Calculated properties

HSEsol gives Co4Ni (Immm) a calculated band gap of 0.00 eV.
r²SCAN and r²SCAN+rVV10 predicts that ordered Cd₀.₅Zn₀.₅Te (#160) (remark: signs depend on the cell's orientation) has a lattice contribution to the linear electro-optic coefficient r33 of -0.35 pm/V, a lattice contribution to the linear electro-optic coefficient r22 of 0.37 pm/V, a lattice contribution to the linear electro-optic coefficient r51 of 0.34 pm/V and a lattice contribution to the linear electro-optic coefficient r13 of 0.12 pm/V.
DFT-PBEsol predicts that Mn₂RhGe (#123) has a lowest zone-centre optic mode frequency (negative when imaginary) of 159.1 1/cm.
DFT-PBEsol predicts that Nb₃Rh (#123) has a lowest zone-centre optic mode frequency (negative when imaginary) of 129.8 1/cm.
DFT (r2SCAN) predicts that SrPdAgSn2 (I-4m2) has an abs(CQ) for Pd of 15.4 MHz, a position of the highest-frequency peak in the palladium NQR spectrum of 4.61 MHz, an electric field gradient Vzz at Ag of 1.23 ×10²¹ V/m², a silver electric field gradient (EFG) asymmetry parameter of 0.00, an electric field gradient Vzz at Sn of 9.52 ×10²¹ V/m² and a tin electric field gradient (EFG) asymmetry parameter of 0.12.
r²SCAN+U gives RbCo(SO4)2 (P-1) a magnetic moment of 0.00 Bohr magnetons per atom.
DFT (r2SCAN) gives BaIr₂Ge₂ (#139) an abs(CQ) for Ge of 15.8 MHz and a position of the highest-frequency peak in the germanium NQR spectrum of 2.63 MHz.
DFT (r2SCAN) gives HfFeRhSn (#216) a reflectance dip wavelength of 600 nm and a reflectance at the dip of 38 %.
DFT (r2SCAN) gives Mg₂ZnAs₂ (#156) a cell volume per atom of 20.0 Å^3/atom.
r²SCAN+rVV10 predicts that a Ti₂GaC(0001)/cubic ZnS(110) stack has a shortest distance across the interface of 2.45 Å and an interface dipole of 0.69 eV.
DFT (r2SCAN) gives Sc8FeGa3 (P63mc) an E_form of -0.42 eV atom⁻¹.
r²SCAN+rVV10 gives KBa₂NpS₅ (#71) a centroid of the occupied Np 5f PDOS (E_VBM = 0) of -1.38 eV, a 3p-projected electron count per S site in the occupied bands of 4.9 and a centroid of the occupied S 3p PDOS (E_VBM = 0) of -2.04 eV.